DFT results

## CdIBr2 in P-1
r2SCAN+rVV10 results
DOS effective mass m*_DOS (holes): 3.4 m_e
effective density of states in the valence band at 300 K: 1.6e+20 cm⁻³
energy spacing of the two uppermost valence bands: 0.37 eV

## hexagonal CdSe(10-10) with a TlInTe2(100) overlayer
r2SCAN+rVV10 with HSE06 band edges results
valence band lineup (film measured from the substrate): 0.432 eV
conduction band lineup (film measured from the substrate): -0.112 eV

## RhPd12Ag3 in P4/mmm
r2SCAN + spin-orbit coupling results
net spin magnetization: 0.22 T

## TbNiZn in #189
r²SCAN results
electric field gradient Vzz at Zn: 1.66 ×10²¹ V/m²
EFG asymmetry parameter η at the Zn site: 0.94
abs(CQ) for Zn: 4.88 MHz
highest-frequency Zn NQR line: 1.30 MHz